First-principles data

| Compound | Space group | Functional | Result |
|---|---|---|---|
| triclinic Ge2SnSi2C3 | P1, triclinic | PET-MAD-S 1.6 (machine-learned potential) | polycrystalline shear modulus in the Voigt-Reuss-Hill approximation 85.03 GPa; Young's modulus E in the Hill approximation 211.5 GPa; highest zone-center phonon frequency of the computed cell 840.4 1/cm; alloy formation enthalpy from the Pm parent compounds Ge2Si3C3 and Ge2Sn3C3 40.69 meV atom⁻¹; ν_VRH 0.244; longitudinal sound speed in the polycrystalline material 6.982 km/s |
| tetragonal K2CrCl2Br2 | I4/mmm, tetragonal | PET-OMat-S (machine-learned potential) | polycrystalline shear modulus in the Voigt-Reuss-Hill approximation 9.08 GPa; Young's modulus E in the Hill approximation 23.60 GPa; elastic constant C11 37.64 GPa; elastic constant C12 12.26 GPa; elastic constant C13 11.40 GPa; elastic constant C33 32.08 GPa |
| trigonal Ni7Ge2Si2 | P3m1, trigonal | MACE-MPA-0 (machine-learned potential) | polycrystalline shear modulus in the Voigt-Reuss-Hill approximation 48.82 GPa; Young's modulus E in the Hill approximation 133.2 GPa; elastic constant C11 271.0 GPa; elastic constant C12 181.3 GPa; elastic constant C13 86.96 GPa; elastic constant C33 243.7 GPa |
| monoclinic ordered HgBr1.5I0.5 | Cm, monoclinic | SevenNet-l3i5+D3(BJ) (machine-learned potential) | polycrystalline shear modulus in the Voigt-Reuss-Hill approximation 4.87 GPa; Young's modulus E in the Hill approximation 12.37 GPa; ν_VRH 0.271 |